intermetallic CoAl2 (#225) was studied in PBEsol, where its cell volume equals 177.2 Å³ and its number of formula units Z equals 4. Within r2SCAN, CoPt2Ni2 (I4mm) is found to have a unit-cell volume of 126.9 Å³ and a number of atoms in the cell of 10. Within HSE06, intermetallic NbVRu2 (#123) is found to have a conventional cell volume (Z = 1) of 57.57 Å³ and a volume per atom of 14.39 Å³. Within PBE, intermetallic NiCuIn (#156) is found to have a unit cell volume (3 atoms) of 44.21 Å³. Within r2SCAN+rVV10, Eu3SbBr3 (#221) is found to have a unit cell volume (7 atoms) of 245.1 Å³ and a volume per atom of 35.01 Å³. Within r2SCAN, intermetallic LaMgZn (#189) is found to have a unit cell volume of 227.2 Å³ and a number of atoms in the cell of 9. AgCuAl2O4 (silver copper aluminum oxide) (#187) was studied in rMS-RPBEl, where its unit cell volume (8 atoms) equals 86.00 Å³. Mg2SiGeO6 (C2/m) was studied in LDA, where its unit cell volume (20 atoms) equals 170.1 Å³. Rb2AlF5 (rubidium aluminum fluoride) (#123) was studied in PBE, where its conventional cell volume equals 153.1 Å³ and its number of formula units Z equals 1. Ge5SnS5Te (#156) was studied in r2SCAN (remark: doubtful: it relaxed to a cell whose proportions differ from the given one's by over 8%), where its conventional cell volume (12 atoms) equals 310.0 Å³. Hf4AsN4Te (#65) was studied in r2SCAN, where its unit cell volume (40 atoms) equals 681.2 Å³ and its volume per atom equals 17.03 Å³. Within r2SCAN+rVV10, BaCrF5 (barium chromium fluoride) (#19) is found to have a cell volume of 380.2 Å³ and a number of formula units Z of 4. Within PBE, CsTlF3 (cesium thallium fluoride) (#225) is found to have a cell volume V of 927.0 Å³, a number of atoms in the cell of 40 and a volume per atom of 23.17 Å³. Within PBE+D3(BJ), P4Te3 (R-3m) is found to have a cell volume (hexagonal axes) of 449.2 Å³, a number of atoms in the cell of 21 and a volume per atom of 21.39 Å³. intermetallic VAl (#65) was studied in LAK, where its unit cell volume equals 57.69 Å³ and its number of formula units Z equals 2. Within HSE06, K2NaFeBr6 (potassium sodium iron bromide) (#225) (remark: not the ground state) is found to have a unit-cell volume of 1266 Å³ and a number of atoms in the cell of 40. intermetallic HfTiMnNi (#99) was studied in PET-OMat-S (machine-learned potential), where its volume of the conventional unit cell (Z = 1) equals 58.32 Å³. Within WC, PbS2 (Pnnm) is found to have a volume of the unit cell (6 atoms) of 165.2 Å³. Within r2SCAN+rVV10, Sr2MnSn2O8 (strontium manganese tin oxide) (#12) is found to have a cell volume of 359.1 Å³ and a number of atoms in the cell of 26. Within LDA, BNO4 (I-4) is found to have a volume of the conventional unit cell (12 atoms) of 93.34 Å³. GeSb2Te4 (#166) was studied in LAK, where its unit cell volume (hexagonal axes, 21 atoms) equals 671.8 Å³. ZnInVCl6 (zinc indium vanadium chloride) (#5) was studied in r2SCAN+U+rVV10, where its volume of the conventional unit cell (18 atoms) equals 464.9 Å³. ordered YSc0.5In0.5N2 (#47) was studied in MACE-MPA-0 (machine-learned potential), where its volume of the unit cell equals 109.0 Å³ and its number of atoms in the cell equals 8. Within r2SCAN+D3(BJ), InGeTe3 (P-31m) is found to have a unit cell volume of 319.5 Å³ and a number of formula units Z of 2. Within PET-OMat-S (machine-learned potential), intermetallic WFeIrRh (#119) is found to have a volume of the unit cell of 112.5 Å³ and a number of formula units Z of 2. LaCeCoNiN (#74) was studied in SevenNet-l3i5 (machine-learned potential), where its cell volume equals 364.4 Å³ and its number of formula units Z equals 4. Hg4ZnS4Te (#44) was studied in BEEF-vdW, where its unit cell volume equals 561.1 Å³, its number of formula units Z equals 2 and its volume per atom equals 28.05 Å³. Within PBEsol, MgHf2Ni4Al (P-3m1) is found to have a volume of the conventional unit cell (Z = 1) of 115.0 Å³ and a volume per atom of 14.38 Å³. intermetallic Lu3Ru2 (#176) was studied in PBE, where its unit cell volume equals 224.2 Å³ and its number of formula units Z equals 2. Within SevenNet-l3i5 (machine-learned potential), UReB4 (uranium rhenium boride) (#65) is found to have a cell volume (24 atoms) of 246.9 Å³. B4C (#8) was studied in r2SCAN, where its unit cell volume equals 216.6 Å³, its number of atoms in the cell equals 30 and its volume per atom equals 7.220 Å³. Na2FePtO4(OH) (#12) was studied in r2SCAN+U, where its unit cell volume (40 atoms) equals 431.6 Å³.